First-principles data

Nb2Co3Ge [P63/mmc], (20-21) surface
functional: r²SCAN
γ_surf: 2.48 J/m2

low quartz (SiO2), (01-11) face
functional: r²SCAN
γ_surf: 1.26 J/m2
expt.: SiO2 (quartz, P3121): mean surface energy = 0.78 J/m² (powder)